Within HSE06 hybrid DFT, Hf2O3(OH)2 (P2_1/m) is found to have a unit cell volume (18 atoms) of 183.6 Å³. Within PET-OMat-S (machine-learned potential), ZrTa2W3C6 (Cm) is found to have a unit cell volume of 266.9 Å³ and a number of atoms in the cell of 24. Within DFT (PBEsol), NbPtSi (P6_3mc) is found to have a unit cell volume (Z = 2) of 91.22 Å³. YLuAl2O6 (P-3m1) was studied in DFT (PBEsol), where its volume of the unit cell (Z = 1) equals 115.1 Å³.